Computed values

PBEsol+DMFT run on VTaS5 in P-1 finished: γ = 12.628 mJ/(mol K²)
r2SCAN run on Zr3Gd4O12 in P1 finished: vibrational entropy S_vib at T = 50 K = 27 J/(mol K), vibrational entropy S_vib at T = 100 K = 99 J/(mol K), vibrational entropy S_vib at T = 200 K = 260 J/(mol K), vibrational entropy S_vib at T = 298 K = 397 J/(mol K), vibrational entropy S_vib at T = 600 K = 690 J/(mol K), vibrational entropy S_vib at T = 1000 K = 923 J/(mol K)
PBEsol+DMFT run on MnCu4S5 in I-4, +2% biaxial strain in the (001) plane, other dimensions held finished: γ = 25.97 mJ/(mol K²)
r2SCAN run on Zr3Al2 in P42/mnm finished: CV at 50 K = 30.5 J/(mol K), CV at 100 K = 70.5 J/(mol K), CV at 200 K = 104.5 J/(mol K), CV at 298 K = 114.5 J/(mol K), CV at 600 K = 122.0 J/(mol K), CV at 1000 K = 123.5 J/(mol K)
r2SCAN run on FeMn2Cr in Fm-3m finished: energy above the hull (EAH) = 48 meV atom⁻¹, atomisation energy per atom = 3.60 eV per atom, DOS at the Fermi level = 0.53 per eV per atom, Sommerfeld parameter γ from the bare DOS at EF = 5.04 mJ/(mol K²), mass per unit volume = 7.20 g/cm³
r2SCAN run on CuZrSc2 in P4/mmm finished: energy above the hull (EAH) = 52 meV atom⁻¹, atomisation energy per atom = 4.52 eV per atom, DOS at the Fermi level = 0.94 per eV per atom, Sommerfeld parameter γ from the bare DOS at EF = 8.88 mJ/(mol K²), mass per unit volume = 4.98 g/cm³
PBEsol+DMFT run on Co3ScB in Pm-3m finished: γ = 21.320 mJ/(mol K²)
a learned potential, harmonic, on a structure that the potential relaxed and DFT didn't run on Ga19Pt8Sc3 in P63/mmc, element: Sc finished: edge ratio ν_high/ν_low of the lowest-lying vibrational band gap predicted by an ML potential (1 for a gapless spectrum) = 1.04, zero-point energy from a machine-learned potential = 27.8 meV atom⁻¹, MLIP vibrational entropy S_vib at 298 K = 1083 J/(mol K), Sc-projected average phonon frequency ⟨ω⟩ (ML potential) = 160 1/cm, rms displacement of Sc along one axis at 298 K from a machine-learned potential = 0.099 Å